formula & space group & functional & bulk modulus B0 [GPa] & lab value \\
\hline
Y3IrIn3Si2 (yttrium iridium indium silicide) & P-62m & r²SCAN & 96 & - \\
RbAgHfTe3 (rubidium silver hafnium telluride) & P21/m & r2SCAN+rVV10 & 28 & - \\
Mn2O3 (manganese oxide) & R-3 & r2SCAN+U & 177 & Mn2O3 (phase not stated): bulk modulus 169.1 GPa \\
Sc6SbSe3 & P21/m & r²SCAN & 70 & - \\
YRh2Ge2 & P4/nmm & r²SCAN & 153 & - \\
Sc-Cu-Ga compound ScCuGa5 & P4/mmm & r²SCAN & 86 & - \\
NaGdGeO4 & Pnma & r²SCAN & 92 & - \\
OsO2 & P42/mnm & r²SCAN & 311 & - \\
Ti-Rh-Zn compound Ti6RhZn5 & Immm & r²SCAN & 126 & - \\
SrCa4P8 & C2/m & r²SCAN & 54 & - \\
La-Ag-In compound La6AgIn & I4/mmm & r²SCAN & 37 & - \\
Hf-Cu compound Hf3Cu2 & I4/mmm & r²SCAN & 125 & - \\
Rb-microcline (RbAlSi3O8) & - & r2SCAN+rVV10 & 64 & - \\
Hf2Ni3As3 (hafnium nickel arsenide) & Pnma & r²SCAN & 164 & - \\
NiAs-type IrSn & P63/mmc & MACE-MPA-0 (machine-learned potential) & 168 & - \\
Nb-Al-Ga compound Nb6AlGa & Amm2 & SevenNet-0 (machine-learned potential) & 161 & - \\
Mg-Co-Ga compound MgCoGa4 & Pmma & r²SCAN & 92 & - \\
Sc3AlO6 (scandium aluminum oxide) & Cmc21 & r²SCAN & 176 & - \\
Pb2Mg3SnS6 (lead magnesium tin sulfide) & P3m1 & GGA-PBEsol & 68 & - \\
Co6Ga5Ge (cobalt gallium germanide) & Cmmm & r²SCAN & 187 & - \\
LiCdBO3 & P-6 & r²SCAN & 97 & - \\
MoSbO4 & I41md & r2SCAN+U & 203 & - \\
Ca4CoO6 (calcium cobalt oxide) & R-3c & r2SCAN+U & 124 & - \\
Zr-Zn-Al compound ZrZnAl & Imma & r²SCAN & 118 & - \\